Simulation summary

Crystal & Symmetry & System & Theory & Average phonon linewidth-to-frequency ratio at 300 K from the r2SCAN Boltzmann transport equation with the mass of one element modified [%] & off-diagonal share of the phonon thermal conductivity at 300 K from r2SCAN Boltzmann transport with one atomic species assigned a different mass [%] & Γ$_{4ph}$/Γ$_{total}$ of heat-carrying phonons at 300 K (r2SCAN, BTE, mass of one element changed) [%] & Phonon MFP at 50% κ$_L$ accumulation at 300 K from the r2SCAN BTE with the atomic mass of one element modified [nm] \\
\hline
Y2SiTe & R-3m & temperature: 300, mass of: Si, mass: 69.7 & Boltzmann equation in r2SCAN, with Si's mass set to 69.7 & 0.47 & 0.61 & 11.9 & 34.0 \\